formula & symmetry & system & theory & result \\
\hline
orthorhombic CrCoB & Fmmm & - & r2SCAN with spin–orbit coupling & orbital moments (spins along b, Co) 0.045 μB; orbital moments (spins along a, Co) 0.033 μB \\
tetragonal Pd$_4$Au$_5$Zn & P4/mmm & - & DFT (r2SCAN) & interband ε2 (0.5 eV) 46; interband ε2 (0.75 eV) 41; interband ε2 (1 eV) 38; interband ε2 (1.25 eV) 27; interband ε2 (1.5 eV) 21; interband ε2 (2 eV) 14 \\
K2CeI2Cl4 & C2/m & - & r2SCAN+rVV10 & energy above hull 93 meV/atom; cohesive energy 3.64 eV/atom; density 3.27 g/cm³; formation energy with spin-orbit coupling -2.042 eV/atom \\
cubic V$_6$GaAs & F4$_1$32 & - & r2SCAN+rVV10 & formation energy -0.39 eV/atom \\
monoclinic FeNi$_2$Te$_4$ & C2/m & - & CHGNet 0.3.0 (machine-learned potential) & volume 20.2 Å³/atom \\
orthorhombic Ru$_2$NiAgAl$_6$ & Amm2 & - & HISS & computed band gap 0.00 eV \\
orthorhombic Sc$_3$Mn$_2$Si$_3$ & Cmcm & - & DFT (r2SCAN) & formation energy -0.72 eV/atom \\
cubic Co$_{12}$Pt$_{17}$ & I$\bar{4}$3m & - & r2SCAN with spin–orbit coupling & spin magnetisation 0.93 T \\
rhombohedral TlNdS$_2$ & R$\bar{3}$m & - & hybrid DFT (HSE06) & electronic permittivity 6.36; refractive index 2.52; birefringence 0.058; reflectance below the gap 0.187; electronic polarisability 16.9 Å³ per formula unit \\
hexagonal La$_5$Si$_3$ & P6$_3$/mcm & - & DFT (r2SCAN) & site moments (Si) -0.03 μB \\
1T-TaTe2 & P-3m1 & no spin & r2SCAN+D4 & formation energy -0.40 eV/atom \\
YAg2ScO4 & P-3m1 & at 600 K & DFT (r2SCAN) & lattice thermal conductivity 4.8 W/(m K); isotopically pure lattice thermal conductivity 4.8 W/(m K); lattice thermal conductivity in 100 nm grains 3.8 W/(m K); lattice thermal diffusivity 1.8 mm²/s; isochoric heat capacity 2.59 MJ/(m³ K); heat capacity weighted anharmonic linewidth percent of frequency 7.7 \\